First-principles data

When CdTa2O6 (P42/mnm) is calculated with DFT-r2SCAN, the unit cell volume is 223.2 Å³, the number of atoms in the cell is 18 and the volume per atom is 12.40 Å³.

We ran BLYP on Sc3HfCd4 (P4/mmm, tetragonal) and found that its volume of the conventional unit cell is 182.8 Å³ and its number of atoms in the cell is 8.

When SbS (P-3m1, trigonal) is calculated with PBEsol+D3 (remark: doubtful: it relaxed to a cell whose proportions differ from the given one's by over 8%), the volume of the conventional unit cell (Z = 6) is 287.0 Å³ and the volume per atom is 23.91 Å³.

When Tl2Si4O9 (C2, monoclinic) is calculated with r²SCAN+rVV10, the conventional cell volume is 471.9 Å³ and the number of atoms in the cell is 30.

We ran r²SCAN+rVV10 on Cs2RbSb2Br9 (P-3m1, trigonal) and found that its unit cell volume is 508.2 Å³, its number of formula units Z is 1 and its volume per atom is 36.30 Å³.

We ran DFT-PBE on ordered AlP0.875Sb0.125 (Cm, monoclinic) and found that its cell volume V (32 atoms) is 699.9 Å³ and its volume per atom is 21.87 Å³.

We ran DFT-HSE06 on rhodium triantimonide (Im-3, cubic) and found that its conventional cell volume is 791.7 Å³ and its number of formula units Z is 8.

We ran DFT-r2SCAN on Rb3LuGe3O9 (P2_12_12_1, orthorhombic) and found that its unit cell volume (Z = 4) is 1166 Å³.

When LiCd2GaTe4 (I-42m, tetragonal) is calculated with r²SCAN+rVV10, the conventional cell volume (Z = 2) is 512.8 Å³.

When MgPt6Al (P4/mmm, tetragonal) is calculated with DFT-r2SCAN, the unit cell volume (8 atoms) is 119.4 Å³.

We ran DFT (LDA) on Ca2TlGaN2 (P4mm) and found that its volume of the conventional unit cell is 98.70 Å³ and its number of formula units Z is 1.

When CsBCl4 (I4_1/amd, tetragonal) is calculated with r²SCAN+rVV10, the conventional cell volume (Z = 4) is 689.8 Å³.

When BaMg6Al2 (P4/mmm, tetragonal) is calculated with vdW-DF-cx, the unit-cell volume is 227.0 Å³ and the number of formula units Z is 1.

When Rh2FeAl (P4/mmm) is calculated with DFT-PBEsol, the unit cell volume is 52.22 Å³ and the number of atoms in the cell is 4.

We ran DFT-r2SCAN on Ag3IrO4 (P-1, triclinic) and found that its conventional cell volume (Z = 2) is 219.4 Å³.

We ran DFT-r2SCAN on monocalcium aluminate (P2_1/m, monoclinic) and found that its volume of the conventional unit cell is 144.6 Å³ and its number of formula units Z is 2.